YGe₃ [Cmcm, #63], at a pressure of 2 GPa by HSE06 => density of electronic states g(E) within roughly 0.2 eV on either side of the Fermi level 0.289 states/eV per atom
Ag4AuIn3 [P2/m] by v2-sregTM => density of electronic states g(E) within roughly 0.2 eV on either side of the Fermi level 0.281 states/eV per atom
AlGa2 [Fd-3m] by r2SCAN+D3(BJ) => density of electronic states g(E) within roughly 0.2 eV on either side of the Fermi level 0.365 states/eV per atom
Ta₄HfC₃N [Cm, #8], uniaxial [100] strain of -0.5% by GGA-PBEsol => density of electronic states g(E) within roughly 0.2 eV on either side of the Fermi level 0.426 states/eV per atom, E(ε) − E(0) 0.397 meV per atom, uniaxial stress σ (positive in tension) -2.013 GPa
BaSr2Zn [P4mm], (110) surface, 11.4 Å film by HSE06 (remark: doubtful) => density of electronic states g(E) within roughly 0.2 eV on either side of the Fermi level 1.141 states/eV per atom
tantalum disilicide (TaSi₂) [Cmcm, #63] by HSE12s+SOC => density of electronic states g(E) within roughly 0.2 eV on either side of the Fermi level 0.328 states/eV per atom
Pt₅Rh₂ [C2/m, #12], uniaxial [100] strain of +2% by MS-PBEl => density of electronic states g(E) within roughly 0.2 eV on either side of the Fermi level 1.768 states/eV per atom
ZrTaS₃Te [P3m1, #156] by HSE06+D3(BJ) => density of electronic states g(E) within roughly 0.2 eV on either side of the Fermi level 0.393 states/eV per atom, VRH shear modulus G 25.34 GPa, polycrystalline Young's modulus (Hill) 66.17 GPa, elastic modulus C11 159.6 GPa, elastic modulus C12 62.99 GPa, elastic modulus C13 12.94 GPa
Zn₂BeNiS₄ [I4̄2m, #121] by optB86b-vdW => density of electronic states g(E) within roughly 0.2 eV on either side of the Fermi level 0.443 states/eV per atom, spin polarisation of the electronic states near the Fermi level -78.74 %, largest on-site spin moment 1.200 Bohr magnetons
Rh₃Cr [Pm3̄m, #221] by LDA => density of electronic states g(E) within roughly 0.2 eV on either side of the Fermi level 0.883 states/eV per atom, mean magnitude of the group velocity on the Fermi surface 4.899 10⁵ m/s, spin polarisation of the electronic states near the Fermi level 39.81 %, largest on-site spin moment 1.448 Bohr magnetons
In3AlN3As [P3m1] by HISS => density of electronic states g(E) within roughly 0.2 eV on either side of the Fermi level 0.041 states/eV per atom
ordered Hf₀.₅Ti₀.₅Te₂ [P2/m, #10] by v2-sregTM => density of electronic states g(E) within roughly 0.2 eV on either side of the Fermi level 0.333 states/eV per atom
ordered HgS₀.₂₅Te₀.₇₅ [R3m, #160], cell parameters taken from Cd₄STe₃ by HSE06 => density of electronic states g(E) within roughly 0.2 eV on either side of the Fermi level 0.032 states/eV per atom
Heusler GaMnCo₂ [Fm3̄m, #225], uniaxial [110] strain of -1.6% by MGGAC => density of electronic states g(E) within roughly 0.2 eV on either side of the Fermi level 0.660 states/eV per atom, mean magnitude of the group velocity on the Fermi surface 2.315 10⁵ m/s, spin polarisation of the electronic states near the Fermi level 13.24 %, largest on-site spin moment 3.105 Bohr magnetons [measured: unstrained GaMnCo2 (L21, Fm-3m): ordered moment 3 μB (for Mn)]
Fe5GaSn2 [I4/mmm] by PBEsol+SOC => density of electronic states g(E) within roughly 0.2 eV on either side of the Fermi level 1.236 states/eV per atom, largest on-site spin moment 2.537 Bohr magnetons, magnitude of the largest atomic orbital magnetic moment 0.060 Bohr magnetons
ZrVS₂Se₂ [C2/m, #12] by PBEsol+SOC => density of electronic states g(E) within roughly 0.2 eV on either side of the Fermi level 0.622 states/eV per atom, largest on-site spin moment 1.100 Bohr magnetons, magnitude of the largest atomic orbital magnetic moment 0.026 Bohr magnetons
FeHf₂N [P6₃/mmc, #194], cell parameters taken from Hf₂GaN by GGA-PBEsol => density of electronic states g(E) within roughly 0.2 eV on either side of the Fermi level 0.482 states/eV per atom, spin polarisation of the electronic states near the Fermi level -3.53 %, largest on-site spin moment 1.489 Bohr magnetons
SnAg [Amm2, #38] by GGA-PBEsol => density of electronic states g(E) within roughly 0.2 eV on either side of the Fermi level 0.328 states/eV per atom
(110)-oriented Al₅Ga₄Zn surface [P2/m, #10], 8.1 Å slab by GGA-PBEsol (remark: doubtful) => density of electronic states g(E) within roughly 0.2 eV on either side of the Fermi level 0.389 states/eV per atom
tungsten mononitride (WN) [Cm, #8] by HISS => density of electronic states g(E) within roughly 0.2 eV on either side of the Fermi level 0.087 states/eV per atom
In₄Cu₃Ti [P4/mmm, #123] by MS-PBEl => density of electronic states g(E) within roughly 0.2 eV on either side of the Fermi level 0.510 states/eV per atom
Zr₂Hf [P6̄2m, #189] by r2SCAN+rVV10 => density of electronic states g(E) within roughly 0.2 eV on either side of the Fermi level 0.793 states/eV per atom